First-principles data

Formula & Space group & Theory & Remark & Energy of formation [eV/atom] \\
\hline
CuPbSr2KO4 & P-1 & DFT-r2SCAN & - & -1.89 \\
yttrium titanium germanide YTiGe & P4/nmm & r²SCAN+SOC & - & -0.80 \\
magnesium thioaluminate (MgAl2S4) & P-3m1 & r²SCAN+rVV10 & - & -1.38 \\
Y-Co-Sn compound Y2CoSn6 & Cmmm & DFT-r2SCAN & - & -0.41 \\
GeSiO4 & P3121 & DFT-r2SCAN & - & -2.36 \\
lead lutetium tantalate (Pb2LuTaO6) & R3 & r²SCAN+rVV10 & - & -2.65 \\
Na-Sr-Tl-Sn compound NaSrTlSn & F-43m & DFT-r2SCAN & - & -0.43 \\
PtTa2Se2S4 & C2/m & r²SCAN+rVV10 & - & -0.93 \\
barium magnesium arsenide Ba2Mg2As3 & C2/m & r²SCAN+rVV10 & - & -1.19 \\
zirconium oxide Zr3O2 & Imm2 & DFT-r2SCAN & - & -2.32 \\
barium lanthanum antimonide BaLa2Sb2 & P4/mbm & r²SCAN+rVV10 & - & -1.18 \\
nickel palladium antimonide NiPd6Sb2 & R-3m & DFT-r2SCAN & - & -0.27 \\
antiperovskite Mn3CuN & Pm-3m & MACE-MPA-0 (machine-learned potential) & not the ground state & -0.17 \\
cadmium zinc sulfide Cd4ZnS5 & R3m & DFT-r2SCAN & - & -0.82 \\
strontium nickel silicide SrNi2Si & Pmmn & DFT-HSE06 & doubtful: it includes the strain energy of another functional's geometry & -0.51 \\
pyrite-type zinc disulfide & - & OFR2 & - & -0.47 \\